## copper gold tantalum telluride (Cu2AuTaTe4) [No. 111], temperature: 300
Boltzmann equation in PET-MAD, on a structure that the potential relaxed and DFT didn't results
Tr(κL)/3 at 300 K (BTE, ML interatomic potential): 2.62 W/m-K
MLIP-BTE lattice thermal conductivity κL in the best-conducting direction at 300 K: 2.64 W/m-K
MLIP-BTE phonon thermal conductivity at 300 K, minimised over all directions: 2.60 W/m-K
ratio of largest to smallest principal lattice thermal conductivity at 300 K from the phonon Boltzmann equation with a machine-learnt potential: 1.02
orientation-averaged phonon thermal conductivity at 300 K excluding phonon-isotope scattering (BTE with MLIP force constants): 2.63 W/m-K
average phonon broadening relative to mode frequency at 300 K from the BTE with a machine-learning force field: 2.31 %